Computed values

We ran r²SCAN+rVV10 on monoclinic SrSbSeF in P2$_{1}$/m and found that its ΔE$_{f}$ is -2.25 eV atom⁻¹.
When CsNaHfF6 in Pnma is calculated with r²SCAN+rVV10 (remark: without LO-TO splitting), the top zone-centre optical mode is 597 1/cm.
When rhombohedral Ca$_{2}$AsI in R-3m is calculated with r²SCAN+rVV10, averaged at 300 K, the average hole effective mass is 1.664 m₀.
We ran PBEsol on tetragonal Cs$_{4}$UO$_{5}$ in I4/m and found that its calculated VBM–CBM gap is 2.05 eV.